compound; symmetry; theory; remark; result
SrCa2(TeO3)3; P21; r2SCAN; signs depend on the cell's orientation; "electrooptic constant r32 -3.00 pm/V; electrooptic constant r22 -1.70 pm/V; electrooptic constant r43 -1.59 pm/V; electrooptic constant r63 1.09 pm/V; electrooptic constant r52 0.67 pm/V; electrooptic constant r61 -0.61 pm/V"
Pb3ZrTi2O9; Cm; r2SCAN; signs depend on the cell's orientation; "electrooptic constant r23 9.29 pm/V; electrooptic constant r51 -8.25 pm/V; electrooptic constant r21 -5.09 pm/V; electrooptic constant r31 1.58 pm/V"
ordered W0.5Mo0.5O3; Amm2; r2SCAN; signs depend on the cell's orientation; "electrooptic constant r33 -1.80 pm/V; electrooptic constant r51 1.32 pm/V; electrooptic constant r23 -1.04 pm/V; electrooptic constant r42 -1.01 pm/V; electrooptic constant r13 -0.24 pm/V"
Lu3Y5O12; P1; r2SCAN; signs depend on the cell's orientation; "electrooptic constant r61 0.03 pm/V; electrooptic constant r51 0.02 pm/V; electrooptic constant r23 0.02 pm/V; electrooptic constant r52 -0.01 pm/V; electrooptic constant r63 -0.01 pm/V; electrooptic constant r22 -0.01 pm/V"
Lu3Y13O24; C2; r2SCAN; signs depend on the cell's orientation; "electrooptic constant r12 0.22 pm/V; electrooptic constant r32 -0.15 pm/V; electrooptic constant r61 0.14 pm/V; electrooptic constant r43 -0.12 pm/V; electrooptic constant r22 0.06 pm/V; electrooptic constant r41 -0.03 pm/V"
GaSnIrS2; Cm; r2SCAN; signs depend on the cell's orientation; "electrooptic constant r51 1.37 pm/V; electrooptic constant r13 1.30 pm/V; electrooptic constant r42 1.17 pm/V; electrooptic constant r33 0.61 pm/V"
CoAl3O6; R3; r2SCAN and r2SCAN+U; signs depend on the cell's orientation; "electrooptic constant r33 -1.73 pm/V; electrooptic constant r13 1.33 pm/V; electrooptic constant r11 -0.74 pm/V; electrooptic constant r22 0.67 pm/V; electrooptic constant r41 0.44 pm/V; electrooptic constant r51 0.02 pm/V"
LaYCu2O2Se2; P4mm; r2SCAN; signs depend on the cell's orientation; "electrooptic constant r33 -1.00 pm/V; electrooptic constant r13 0.96 pm/V; electrooptic constant r51 -0.56 pm/V"
Al5As2PSe3; Pmm2; r2SCAN; signs depend on the cell's orientation; "electrooptic constant r51 1.29 pm/V; electrooptic constant r23 -1.23 pm/V; electrooptic constant r42 -1.22 pm/V; electrooptic constant r13 1.07 pm/V; electrooptic constant r33 0.44 pm/V"
MgTiRhAl; F-43m; r2SCAN; signs depend on the cell's orientation; electrooptic constant r41 -0.69 pm/V
Ga2SiS; I-42d; r2SCAN; signs depend on the cell's orientation; "electrooptic constant r63 3.23 pm/V; electrooptic constant r41 2.65 pm/V"
GaPSe2S2; P1; r2SCAN and r2SCAN+rVV10; signs depend on the cell's orientation; "electrooptic constant r32 0.74 pm/V; electrooptic constant r21 0.56 pm/V; electrooptic constant r43 0.39 pm/V; electrooptic constant r33 0.32 pm/V; electrooptic constant r22 -0.20 pm/V; electrooptic constant r62 -0.14 pm/V"
Y2Ag2Se3S; Cm; r2SCAN; signs depend on the cell's orientation; "electrooptic constant r33 -1.80 pm/V; electrooptic constant r11 1.13 pm/V; electrooptic constant r42 -0.55 pm/V; electrooptic constant r53 -0.51 pm/V; electrooptic constant r23 -0.50 pm/V; electrooptic constant r31 -0.18 pm/V"
shortite Na2Ca2(CO3)3; -; r2SCAN; signs depend on the cell's orientation; "electrooptic constant r33 2.98 pm/V; electrooptic constant r13 -1.16 pm/V; electrooptic constant r51 -1.10 pm/V; electrooptic constant r42 -0.22 pm/V; electrooptic constant r23 -0.17 pm/V"
La5InS8; I-4; r2SCAN; signs depend on the cell's orientation; "electrooptic constant r63 -0.84 pm/V; electrooptic constant r51 -0.66 pm/V; electrooptic constant r41 -0.32 pm/V; electrooptic constant r13 0.04 pm/V"
Sr(OH)2·H2O; Pmc21; r2SCAN and r2SCAN+rVV10; signs depend on the cell's orientation; "electrooptic constant r42 -0.59 pm/V; electrooptic constant r51 -0.42 pm/V; electrooptic constant r13 -0.22 pm/V; electrooptic constant r23 -0.14 pm/V; electrooptic constant r33 0.11 pm/V"
TeSe4; Cc; r2SCAN and r2SCAN+rVV10; signs depend on the cell's orientation; "electrooptic constant r33 23.1 pm/V; electrooptic constant r53 -14.9 pm/V; electrooptic constant r11 -14.2 pm/V; electrooptic constant r31 -13.8 pm/V; electrooptic constant r62 -8.43 pm/V; electrooptic constant r13 -6.81 pm/V"
ordered SiSe0.5S1.5; Cm; r2SCAN and r2SCAN+rVV10; signs depend on the cell's orientation; "electrooptic constant r11 -0.40 pm/V; electrooptic constant r33 -0.31 pm/V; electrooptic constant r13 -0.18 pm/V; electrooptic constant r23 -0.09 pm/V; electrooptic constant r53 0.06 pm/V; electrooptic constant r62 -0.04 pm/V"
MgCd2ZnSe4; I-4; r2SCAN and r2SCAN+rVV10; signs depend on the cell's orientation; "electrooptic constant r63 2.87 pm/V; electrooptic constant r41 2.58 pm/V; electrooptic constant r51 0.14 pm/V; electrooptic constant r13 0.12 pm/V"
MgGaAlTe2Se2; P1; r2SCAN and r2SCAN+rVV10; signs depend on the cell's orientation; "electrooptic constant r62 0.37 pm/V; electrooptic constant r12 0.25 pm/V; electrooptic constant r51 -0.25 pm/V; electrooptic constant r31 0.23 pm/V; electrooptic constant r53 -0.11 pm/V; electrooptic constant r61 -0.09 pm/V"
ZnAl2Se2S2; C2; r2SCAN; signs depend on the cell's orientation; "electrooptic constant r63 -0.17 pm/V; electrooptic constant r52 -0.09 pm/V"
BaS3; P21212; r2SCAN and r2SCAN+rVV10; signs depend on the cell's orientation; "electrooptic constant r41 -0.50 pm/V; electrooptic constant r63 -0.48 pm/V; electrooptic constant r52 0.15 pm/V"
ZnInGaSe2S2; C2; r2SCAN; signs depend on the cell's orientation; "electrooptic constant r43 -3.60 pm/V; electrooptic constant r61 3.30 pm/V; electrooptic constant r32 -3.18 pm/V; electrooptic constant r12 3.08 pm/V; electrooptic constant r63 0.28 pm/V; electrooptic constant r52 0.27 pm/V"
Zn3Te2Se; Cc; r2SCAN and r2SCAN+rVV10; signs depend on the cell's orientation; "electrooptic constant r33 3.68 pm/V; electrooptic constant r21 2.56 pm/V; electrooptic constant r62 2.56 pm/V; electrooptic constant r11 -2.55 pm/V; electrooptic constant r42 -1.81 pm/V; electrooptic constant r51 -1.80 pm/V"